Computed values

Formula, Symmetry, Functional, Average sound velocity vm [km s⁻¹], max. P-wave velocity VP over all directions [km s⁻¹], Speed of the slowest acoustic mode in its slowest direction [km s⁻¹], Polycrystalline acoustic impedance [MRayl], Cahill minimum thermal conductivity κ_min at room temperature [W m⁻¹ K⁻¹]
LaVO4, P2_1/c, DFT-r2SCAN, 3.20, 6.65, 2.27, 28.6, 0.97
CsRbAl6Ge2Sb4, Pm, DFT-r2SCAN, 2.45, 4.58, 1.88, 16.8, 0.47